GdOs2Si2 (I4/mmm), (100) surface, 8.3 Å film by HSE06 -> net magnetization 1.41 μ_B/atom
Y3CBiN (P-3m1) by r2SCAN -> EFG tensor eigenvalue Vzz for C 0.77 ×10²¹ V/m², C quadrupolar asymmetry parameter ηQ 0.00, EFG tensor eigenvalue Vzz for Bi -84.2 ×10²¹ V/m², Bi quadrupolar asymmetry parameter ηQ 0.00, Bi quadrupolar coupling magnitude 860 MHz, highest pure quadrupole resonance frequency of bismuth 143 MHz
RhMnAs (No. 189) by r2SCAN -> average on-site harmonic force constant for manganese 73 N/m, average on-site harmonic force constant for rhodium 143 N/m, average on-site harmonic force constant for arsenic 177 N/m
SrCu6Si2 (P4/mmm) by r2SCAN -> ε″ (interband, 0.5 eV) 39, ε″ (interband, 0.75 eV) 53, ε″ (interband, 1 eV) 37, ε″ (interband, 1.25 eV) 26, ε″ (interband, 1.5 eV) 18, ε″ (interband, 2 eV) 13
Al4ScN5 (No. 71), -3.6% biaxial strain in the (001) plane, other dimensions held by LAK -> direction-averaged hole mass mh (harmonic mean) 0.528 mₑ, strain energy 52.84 meV per atom, mean biaxial stress (tension positive) -28.30 GPa
AlPtMg (No. 189) by r2SCAN -> E_form -0.89 eV per atom
SrB4O7 (Pmn21), holes by r2SCAN+SOC (remark: The holes are so heavy that they may hop rather than move in bands, which the calculation assumes) -> S at carrier concentration 1e+18 cm⁻³ and T = 600 K 820 uV/K, S at carrier concentration 1e+19 cm⁻³ and T = 600 K 622 uV/K, S at carrier concentration 1e+20 cm⁻³ and T = 600 K 423 uV/K, S at carrier concentration 1e+21 cm⁻³ and T = 600 K 225 uV/K
Pt3Fe13 (No. 38) by r2SCAN -> atomic volume 12.7 Å³/atom